DFT results

Formula  Symmetry  Functional  Result
PoTe3Se8  C2  r2SCAN+D3(BJ)  unit cell volume (Z = 2) 696.4 Å³
tetragonal BaZrPb6  P4/mmm  GGA-PBEsol  volume of the conventional unit cell (Z = 1) 231.5 Å³